Computed values

[r2SCAN+SOC] (100) Ca2Pt2Ge surface (Fdd2), 4.9 Å slab (remark: doubtful: it includes the strain energy of another functional's geometry): surface energy = 1.21 J/m2
[r2SCAN+rVV10] (010) orthorhombic erbium cobaltate surface, without spin polarization: surface energy = 2.20 J/m2
[r2SCAN+rVV10] (001) ordered Sn0.25Ge0.75Te surface (Pmmm), a half layer of GeTe termination above GeTe and SnTe: surface energy = 0.43 J/m2
[DFT (r2SCAN)] (210) C2ON2 surface (Pbcn): surface energy = 0.59 J/m2
[PET-OMAD-S (machine-learned potential)] (010) HfZr2N surface (Immm), 6.6 Å slab: surface energy = 1.60 J/m2
[DFT (r2SCAN)] (511) MnNi2 surface (Cmmm): surface energy = 2.27 J/m2
[r2SCAN+rVV10] BiInS3 (Pnma), (102) surface, ending in S over Bi: surface energy = 0.46 J/m2
[DFT (r2SCAN)] (311) Sr2CoNbO6 surface (Fm-3m), without spin polarization: surface energy = 1.51 J/m2
[DFT (r2SCAN)] (100) TaPd2 surface (Cmcm): surface energy = 2.21 J/m2
[r2SCAN+rVV10] Bi2Nb3Te5 (R3m), (11-20) surface: surface energy = 1.31 J/m2
[DFT (r2SCAN)] (011) Ru7IrO16 surface (Immm), a half layer of RuO2 termination above O, Ru, O, RuO2, O, Ru, O and IrO2: surface energy = 1.96 J/m2
[DFT (r2SCAN)] (01-12) Ag6VF12 surface (R-3): surface energy = 0.30 J/m2
[DFT (r2SCAN)] (111) TbFeAl surface (Amm2): surface energy = 1.49 J/m2
[DFT (r2SCAN)] (110) ZrWO4 surface (I41/amd), 5.2 Å slab: surface energy = 1.40 J/m2
[DFT (r2SCAN)] ScIrGe (P-62m), (20-21) surface: surface energy = 1.79 J/m2
[DFT (r2SCAN)] (10-12) MnCo3Ge2 surface (P-3m1): surface energy = 1.59 J/m2
[DFT (r2SCAN)] (201) FeSi-type rhenium monosilicide surface: surface energy = 2.61 J/m2
[DFT (r2SCAN)] (11-21) Ba13Au14As14 surface (P-3): surface energy = 0.67 J/m2
[optB88-vdW] La3Cu (P4/mmm), (110) surface, 12.8 Å film (remark: doubtful: it includes the strain energy of another functional's geometry): surface energy = 0.88 J/m2
[PET-OMAD-S (machine-learned potential)] (11-20) NaLuSe2 surface (R-3m), 6.0 Å slab: surface energy = 0.77 J/m2
[DFT (r2SCAN)] (01-12) V5Al2C3 surface (R-3m), Al termination above V, V, C and VC: surface energy = 2.24 J/m2
[DFT (r2SCAN)] (100) Ti3TaN2 surface (P21/m): surface energy = 3.14 J/m2
[DFT (r2SCAN)] (10-1) K2GaAlSn4 surface (P21): surface energy = 0.45 J/m2
[DFT (r2SCAN)] (11-20) AlBiS2 surface (R-3m), 10.5 Å slab: surface energy = 0.43 J/m2
[DFT (r2SCAN)] (130) LuTa2C3 surface (Immm): surface energy = 1.54 J/m2
[DFT (r2SCAN)] Dy5Tl3 (P63/mcm), (10-11) surface, ending in Dy over DyTl: surface energy = 1.10 J/m2
[DFT (r2SCAN)] (021) Lu2Hf2Ti2Ga3N3 surface (Cmc21): surface energy = 1.79 J/m2
[r2SCAN+rVV10] (101) BaGeBi2 surface (I-42d): surface energy = 0.42 J/m2
[OFR2] (100) Cr8N surface (P42/mnm), 16.5 Å slab (remark: doubtful: it includes the strain energy of another functional's geometry): surface energy = 3.13 J/m2
[r2SCAN+U] (010) SnMoF5 surface (C2/c), Sn termination above 2 F, F, 2 F and 2 Mo: surface energy = 0.40 J/m2
[DFT (r2SCAN)] Ti2RuIr2GeSi (I212121), (112) surface (remark: may be polar): surface energy = 2.18 J/m2
[DFT (r2SCAN)] (310) TiFe7 surface (Im-3m): surface energy = 2.44 J/m2